Calculated properties

Crystal & Space group & Functional & Result \\
\hline
tetragonal Mg$_{2}$SrAs$_{2}$ & I4/mmm & HSE06 hybrid DFT & volume of the conventional unit cell (10 atoms) 243.2 Å³ \\
monoclinic AuCu$_{2}$Ag$_{5}$ & Pm & r2SCAN meta-GGA & volume of the conventional unit cell 128.3 Å³; number of atoms in the cell 8 \\
tetragonal Al$_{5}$AuLa & P4/mmm & DFT (PBEsol) & volume of the conventional unit cell (Z = 1) 138.6 Å³ \\
β-LuBO$_{3}$ & - & r2SCAN meta-GGA & volume of the conventional unit cell (hexagonal axes, 30 atoms) 340.2 Å³; volume per atom 11.34 Å³ \\
TiAl3-type Pd3In & I4/mmm & r2SCAN+SOC & volume of the conventional unit cell 127.9 Å³; number of formula units Z 2 \\
monoclinic MgSr$_{2}$P$_{2}$ & P2$_{1}$/c & r2SCAN+rVV10 & volume of the conventional unit cell (Z = 4) 529.6 Å³ \\
tetragonal Sn$_{4}$PdFe & I422 & SevenNet-0 (machine-learned potential) & volume of the conventional unit cell 247.5 Å³; number of formula units Z 2 \\
tetragonal ZnPdMg$_{2}$ & P4/mmm & PET-OMat-S (machine-learned potential) & volume of the conventional unit cell (4 atoms) 67.99 Å³ \\
monoclinic AgNaO$_{2}$ & P2$_{1}$/c & r2SCAN meta-GGA & volume of the conventional unit cell 103.4 Å³; number of atoms in the cell 8; volume per atom 12.92 Å³ \\
Li3Ni3TiO8 & C2/m & r2SCAN+U & volume of the conventional unit cell 276.0 Å³; number of formula units Z 2 \\
rhombohedral ScCu$_{3}$S$_{3}$ & R$\bar{3}$ & r2SCAN meta-GGA & volume of the conventional unit cell (hexagonal axes, Z = 6) 682.1 Å³; volume per atom 16.24 Å³ \\
hexagonal close-packed Pt & - & revPBE & volume of the conventional unit cell (2 atoms) 31.86 Å³ \\
rock-salt GaP & - & DFT (PBEsol) & volume of the conventional unit cell 131.7 Å³; number of atoms in the cell 8 \\
hexagonal Al$_{3}$Rh$_{2}$Sm & P6/mmm & DFT (PBE) & volume of the conventional unit cell 105.6 Å³; number of atoms in the cell 6; volume per atom 17.60 Å³ \\
Na7CuF9 & R3m & r2SCAN meta-GGA & volume of the conventional unit cell (hexagonal axes, 51 atoms) 634.4 Å³ \\
orthorhombic MoZr$_{3}$Si$_{2}$ & Cmmm & DFT (PBEsol) & volume of the conventional unit cell 209.9 Å³; number of atoms in the cell 12 \\